Calculated properties

At the r2SCAN level, VO(PO4) (P21/c) shows a calculated Eg^dir of 2.05 eV.

According to r2SCAN, Mg2SeS (P3m1) has a calculated Eg^dir of 3.54 eV.

According to HSE06, K2PtS2 (Immm) has a calculated Eg^dir of 3.09 eV and a calculated fundamental gap including spin–orbit effects of 2.42 eV.

At the HSE06 level, melilite-type Ba2CoGe2O7 shows a calculated Eg^dir of 3.78 eV.

At the HSE06 level, Cs2ReI6 (Fm-3m) shows a calculated Eg^dir of 2.05 eV.

At the rev-vdW-DF2 level, NaClO3 (P213) shows a calculated Eg^dir of 5.52 eV.

According to r²SCAN+rVV10, ZnPtS2 (P2/m) has a calculated Eg^dir of 0.95 eV.

According to HSE06, KLu2F7 (Cmmm) has a calculated Eg^dir of 8.62 eV, a calculated fundamental gap including spin–orbit effects of 8.53 eV and a calculated smallest direct gap including spin–orbit coupling (SOC) of 8.53 eV.

According to HSE06, InGa2TiBr6 (P-1) has a calculated Eg^dir of 1.34 eV.

At the HSE06 level, Gd2Ag2TeSe3 (Cm) shows a calculated Eg^dir of 1.52 eV and a calculated fundamental gap including spin–orbit effects of 1.49 eV.

At the HSE06 level, Ba2SrTi2O7 (I4/mmm) shows a calculated Eg^dir of 3.60 eV and a calculated fundamental gap including spin–orbit effects of 3.45 eV.

According to r²SCAN+U, CoSO4 (Pnma) has a calculated Eg^dir of 3.81 eV.

According to HSE06, Ca7TiN6 (Ibam) has a calculated Eg^dir of 2.51 eV and a calculated fundamental gap including spin–orbit effects of 2.19 eV.

At the r2SCAN level, Eu6SeO12 (R-3) shows a calculated Eg^dir of 0.25 eV.

At the HSE06 level, CuInHfTe2Se (Cmcm) shows a calculated Eg^dir of 0.47 eV, a calculated fundamental gap including spin–orbit effects of 0.41 eV and a calculated smallest direct gap including spin–orbit coupling (SOC) of 0.41 eV.

At the r²SCAN+rVV10 level, LaHBrF (R-3m) shows a calculated Eg^dir of 4.44 eV.

According to B3LYP, KBaB5O9 (P21/c) has a calculated Eg^dir of 6.87 eV.

At the HSE06 level, Ba8P5I (I-4) shows a calculated Eg^dir of 1.77 eV, a calculated fundamental gap including spin–orbit effects of 1.75 eV and a calculated smallest direct gap including spin–orbit coupling (SOC) of 1.75 eV.

According to HSE06, K3CeY3Se8 (R-3m) has a calculated Eg^dir of 2.08 eV, a calculated fundamental gap including spin–orbit effects of 1.80 eV and a calculated smallest direct gap including spin–orbit coupling (SOC) of 1.89 eV.

According to HSE06, MgSn(BO3)2 (R-3) has a calculated Eg^dir of 6.00 eV.

At the r²SCAN+rVV10 level, BiCuVO6 (P1) shows a calculated Eg^dir of 0.33 eV.

According to HSE06, LaBeTiN3 (P21/m) has a calculated Eg^dir of 1.14 eV and a calculated fundamental gap including spin–orbit effects of 1.08 eV.

At the HSE06 level, LiTaW2ON4 (P-6c2) shows a calculated Eg^dir of 1.13 eV.

At the HSE06 level, a random solid solution of (GaxDy1−x)2O3 (x = 0.979) (C2/m) (remark: 4f levels left out) shows a calculated Eg^dir of 4.19 eV.